Computed values

1. C26H26O8 (P-1): r2SCAN+rVV10 cell volume V 538.2 Å³, number of atoms in the cell 60, volume per atom 8.970 Å³
2. ZrAg$_{2}$Cl$_{6}$ (P$\bar{3}$1c): r2SCAN+rVV10 cell volume V (Z = 2) 440.5 Å³
3. AlPdCaSi (Cmcm): DFT (PBEsol) cell volume V (16 atoms) 303.5 Å³, volume per atom 18.97 Å³
4. Pd$_{6}$LiSi$_{4}$ (P$\bar{6}$m2): r2SCAN meta-GGA cell volume V (11 atoms) 162.7 Å³, volume per atom 14.79 Å³